Q: What does r²SCAN+rVV10 give for SbCl₃F₂ in I4̄?
A: The principal EFG component Vzz at the Sb site is -13.3 ×10²¹ V/m², the EFG asymmetry parameter η at the Sb site is 0.89, the size of the Sb NMR quadrupolar coupling CQ is 174 MHz and the highest pure quadrupole resonance frequency of antimony is 46.9 MHz.

Q: What does r²SCAN+rVV10 give for Ag₇Te₃Se in Cm?
A: The principal EFG component Vzz at the Se site is -8.43 ×10²¹ V/m² and the EFG asymmetry parameter η at the Se site is 0.64.

Q: What does r²SCAN+rVV10 give for La₄SiBiSe₂ in P2/m?
A: The principal EFG component Vzz at the Si site is 0.36 ×10²¹ V/m², the EFG asymmetry parameter η at the Si site is 0.28, the principal EFG component Vzz at the Bi site is 4.64 ×10²¹ V/m², the EFG asymmetry parameter η at the Bi site is 0.88, the size of the Bi NMR quadrupolar coupling CQ is 47.3 MHz and the highest pure quadrupole resonance frequency of bismuth is 7.37 MHz.

Task: estimate the r²SCAN+rVV10 result for RbYMgTe₃ in Cmcm.
Answer: principal EFG component Vzz at the Rb site 0.31 ×10²¹ V/m², EFG asymmetry parameter η at the Rb site 0.84, size of the Rb NMR quadrupolar coupling CQ 0.992 MHz, highest pure quadrupole resonance frequency of rubidium 0.551 MHz, principal EFG component Vzz at the Y site 3.60 ×10²¹ V/m² and EFG asymmetry parameter η at the Y site 0.09

Task: estimate the DFT-r2SCAN result for MgPd₆In₈ in R3̄.
Answer: principal EFG component Vzz at the Mg site 2.46 ×10²¹ V/m², EFG asymmetry parameter η at the Mg site 0.00, size of the Mg NMR quadrupolar coupling CQ 11.9 MHz, highest pure quadrupole resonance frequency of magnesium 3.56 MHz, principal EFG component Vzz at the Pd site -1.98 ×10²¹ V/m² and EFG asymmetry parameter η at the Pd site 0.53

Task: estimate the r²SCAN+rVV10 result for GeH₃SBr₃ in Pc.
Answer: principal EFG component Vzz at the Ge site -4.69 ×10²¹ V/m², EFG asymmetry parameter η at the Ge site 0.40, size of the Ge NMR quadrupolar coupling CQ 22.2 MHz, highest pure quadrupole resonance frequency of germanium 3.66 MHz, principal EFG component Vzz at the S site -12.7 ×10²¹ V/m² and EFG asymmetry parameter η at the S site 0.29

Q: What does r²SCAN+rVV10 give for Sr₂U(SeH)Se₄ in Cmc2₁?
A: The principal EFG component Vzz at the H site is 1.59 ×10²¹ V/m², the EFG asymmetry parameter η at the H site is 0.04, the size of the H NMR quadrupolar coupling CQ is 0.110 MHz and the highest pure quadrupole resonance frequency of hydrogen is 0.083 MHz.

Task: estimate the DFT-r2SCAN result for La₆Ni₂Ru in P2₁/c.
Answer: principal EFG component Vzz at the Ni site -6.09 ×10²¹ V/m², EFG asymmetry parameter η at the Ni site 0.41, size of the Ni NMR quadrupolar coupling CQ 23.9 MHz, highest pure quadrupole resonance frequency of nickel 12.3 MHz, principal EFG component Vzz at the Ru site -2.54 ×10²¹ V/m² and EFG asymmetry parameter η at the Ru site 0.98

Task: estimate the r²SCAN+rVV10 result for BaPdAgSb2 in I-4m2.
Answer: principal EFG component Vzz at the Ba site -0.72 ×10²¹ V/m², EFG asymmetry parameter η at the Ba site 0.00, size of the Ba NMR quadrupolar coupling CQ 4.13 MHz, highest pure quadrupole resonance frequency of barium 2.07 MHz, principal EFG component Vzz at the Ag site -0.94 ×10²¹ V/m² and EFG asymmetry parameter η at the Ag site 0.00

Q: What does DFT-r2SCAN give for Ba₆NiPt in P3̄1c?
A: The principal EFG component Vzz at the Ba site is -7.33 ×10²¹ V/m², the size of the Ba NMR quadrupolar coupling CQ is 41.8 MHz, the highest pure quadrupole resonance frequency of barium is 21.1 MHz and the EFG asymmetry parameter η at the Ni site is 0.00.

Q: What does DFT-r2SCAN give for Hf2ON2 in P21/c?
A: The principal EFG component Vzz at the O site is -1.75 ×10²¹ V/m², the EFG asymmetry parameter η at the O site is 0.15, the size of the O NMR quadrupolar coupling CQ is 1.08 MHz and the highest pure quadrupole resonance frequency of oxygen is 0.324 MHz.

Task: estimate the DFT-r2SCAN result for LaSc₂MgPt₂ in P3̄m1.
Answer: principal EFG component Vzz at the La site -4.33 ×10²¹ V/m², EFG asymmetry parameter η at the La site 0.00, size of the La NMR quadrupolar coupling CQ 21.6 MHz, highest pure quadrupole resonance frequency of lanthanum 4.62 MHz, principal EFG component Vzz at the Sc site 2.98 ×10²¹ V/m² and EFG asymmetry parameter η at the Sc site 0.00

Q: What does r²SCAN+rVV10 give for K₂AgEuCl₆ in R3̄m?
A: The principal EFG component Vzz at the Cl site is 5.95 ×10²¹ V/m², the EFG asymmetry parameter η at the Cl site is 0.06, the size of the Cl NMR quadrupolar coupling CQ is 11.8 MHz and the highest pure quadrupole resonance frequency of chlorine is 5.88 MHz.

Task: estimate the DFT-r2SCAN result for FePd2Ag in R3m.
Answer: principal EFG component Vzz at the Fe site -0.76 ×10²¹ V/m², EFG asymmetry parameter η at the Fe site 0.00, principal EFG component Vzz at the Ag site -1.12 ×10²¹ V/m² and EFG asymmetry parameter η at the Ag site 0.00

Q: What does DFT-r2SCAN give for AuZnAl in Fddd?
A: The principal EFG component Vzz at the Zn site is 1.25 ×10²¹ V/m², the EFG asymmetry parameter η at the Zn site is 0.54, the size of the Zn NMR quadrupolar coupling CQ is 3.68 MHz, the highest pure quadrupole resonance frequency of zinc is 1.05 MHz, the principal EFG component Vzz at the Al site is 0.34 ×10²¹ V/m² and the EFG asymmetry parameter η at the Al site is 0.83.

Q: What does r²SCAN+rVV10 give for (O₂)RuF₅ in Immm?
A: The principal EFG component Vzz at the Ru site is 23.0 ×10²¹ V/m², the EFG asymmetry parameter η at the Ru site is 0.01, the size of the Ru NMR quadrupolar coupling CQ is 256 MHz, the highest pure quadrupole resonance frequency of ruthenium is 76.9 MHz, the principal EFG component Vzz at the O site is 12.6 ×10²¹ V/m² and the EFG asymmetry parameter η at the O site is 0.14.